DFT results

| compound | method | remark | total thermal conductivity (600 K) [W/(m K)] |
|---|---|---|---|
| TiCuSi metallic glass (atomic ratio Ti:Cu:Si = 53:15:32) | r²SCAN | a learned potential made the glass; this method failed its lab check | 7.90 |